{"compound": "ZnVMoO4", "space_group": "C2/c", "method": "r2SCAN+U", "energy offset ΔE to the next same-spin valence band [eV]": 0.22}
{"compound": "ScZrN2", "space_group": "P4/mmm", "system": "-1.5% axial strain along [110] at fixed cross-section", "method": "DFT-PBEsol", "minimum optical phonon frequency ω_min at the Γ point (imaginary modes negative) [1/cm]": 245.2}